Computed values

Within HSE06, beta-cadmium diphosphide is found to have a cell volume (Z = 8) of 562.8 Å³ and a volume per atom of 23.45 Å³.
Within PBEsol, tetragonal Bi3Y2SbO8Br2 (I4mm, tetragonal) is found to have a cell volume (Z = 2) of 534.2 Å³.
Within r2SCAN, tetragonal Na2C2 (sodium carbide) (I4_1/acd, tetragonal) is found to have a unit cell volume of 565.8 Å³ and a number of formula units Z of 8.
Within PET-OMAD-S (machine-learned potential), Ba2Ag3In6 (P-62m) is found to have a unit cell volume of 295.6 Å³ and a number of formula units Z of 1.
Within MS-B86bl, NbBC (P-6m2) is found to have a volume of the conventional unit cell (12 atoms) of 110.9 Å³.
orthorhombic AlGaPSb (Pmm2, orthorhombic) was studied in PBE, where its unit cell volume equals 101.5 Å³ and its number of atoms in the cell equals 4.
Within r²SCAN+rVV10, 2H delafossite silver aluminate is found to have a cell volume of 87.28 Å³, a number of atoms in the cell of 8 and a volume per atom of 10.91 Å³.
rhombohedral AlLaNaSbO6 (R3, rhombohedral) was studied in r2SCAN, where its unit-cell volume (hexagonal axes, Z = 3) equals 340.2 Å³.
Within r²SCAN+D3(BJ), hexagonal Bi2In3K3 (P-6m2, hexagonal) (remark: doubtful: the k-mesh, or the interpolation on it, may be too coarse) is found to have a volume of the conventional unit cell (Z = 1) of 295.2 Å³.
monoclinic In3YLa2S6 (C2/m, monoclinic) was studied in r2SCAN, where its cell volume V (Z = 2) equals 669.8 Å³.
Within PBEsol, monoclinic ZrSi2O6 (C2, monoclinic) is found to have a volume of the unit cell (18 atoms) of 281.4 Å³ and a volume per atom of 15.63 Å³.
tetragonal CoThC (P4_2/mmc, tetragonal) was studied in r2SCAN, where its cell volume equals 99.60 Å³, its number of formula units Z equals 2 and its volume per atom equals 16.60 Å³.
Within r2SCAN, tetragonal Zn2Mn6N (I4/mmm, tetragonal) is found to have a volume of the conventional unit cell (18 atoms) of 242.8 Å³ and a volume per atom of 13.49 Å³.
rock salt potassium bromide (Fm-3m, cubic) was studied in r²SCAN+D4, where its unit cell volume equals 284.8 Å³, its number of atoms in the cell equals 8 and its volume per atom equals 35.60 Å³.
Within HSEsol, triclinic In3SbO7 (P-1, triclinic) is found to have a volume of the conventional unit cell of 261.1 Å³ and a number of formula units Z of 2.
Within PET-MAD-S 1.6 (machine-learned potential), monoclinic Li3RbCsI5 (Cm, monoclinic) is found to have a unit cell volume of 751.6 Å³, a number of atoms in the cell of 20 and a volume per atom of 37.58 Å³.
Within SevenNet-0 (machine-learned potential), Sn2SbTe4 (Fdd2) is found to have a unit cell volume (56 atoms) of 2028 Å³.
Within PBE, orthorhombic Zr2BiKO6 (Pmm2, orthorhombic) is found to have a volume of the conventional unit cell (Z = 1) of 148.0 Å³.
Within r2SCAN, tetragonal Fe3Ta2Hf (P4/mmm, tetragonal) is found to have a unit cell volume (Z = 1) of 88.48 Å³.
tetragonal MnScBC (P4mm, tetragonal) was studied in MACE-MPA-0 (machine-learned potential), where its unit cell volume equals 87.62 Å³, its number of atoms in the cell equals 8 and its volume per atom equals 10.95 Å³.
Within r2SCAN, tetragonal In3Pt12Co (P4/mmm, tetragonal) is found to have a cell volume V (16 atoms) of 252.2 Å³.
Within PBEsol, cubic MgSn (Fm-3m, cubic) is found to have a unit-cell volume of 205.1 Å³ and a number of formula units Z of 4.
Within PBEsol, sanmartinite (zinc tungstate) is found to have a volume of the conventional unit cell of 130.8 Å³ and a number of formula units Z of 2.
triclinic Al2Sc5LuLa8O24 (P-1, triclinic) was studied in r2SCAN, where its unit-cell volume equals 516.4 Å³ and its number of formula units Z equals 1.
triclinic AgLi3Cs2Cl4I2 (P1, triclinic) was studied in PBEsol, where its conventional cell volume (12 atoms) equals 371.4 Å³.
tetragonal Ru2CaSrO6 (I-42m, tetragonal) was studied in SevenNet-l3i5 (machine-learned potential), where its unit-cell volume (20 atoms) equals 243.6 Å³ and its volume per atom equals 12.18 Å³.
Within PBEsol, cubic RhNb3 (Fm-3m, cubic) is found to have a unit cell volume of 260.7 Å³ and a number of atoms in the cell of 16.
monoclinic InTiC (P2_1/m, monoclinic) was studied in r2SCAN, where its unit cell volume equals 746.9 Å³ and its number of atoms in the cell equals 48.
Sn3GeS4Se4 (P222) was studied in PET-MAD-S 1.6+D3(BJ) (machine-learned potential), where its unit cell volume (12 atoms) equals 360.2 Å³ and its volume per atom equals 30.02 Å³.
rhombohedral AlCr3Y2 (R-3m, rhombohedral) was studied in PET-OMat-S (machine-learned potential), where its volume of the conventional unit cell (hexagonal axes) equals 334.6 Å³, its number of formula units Z equals 3 and its volume per atom equals 18.59 Å³.
Within r2SCAN, tetragonal Zn2MgY3 (P4/mmm, tetragonal) is found to have a cell volume V (6 atoms) of 145.8 Å³.
Within r2SCAN, orthorhombic Zn4SSe3 (Amm2, orthorhombic) is found to have a volume of the conventional unit cell of 350.5 Å³ and a number of atoms in the cell of 16.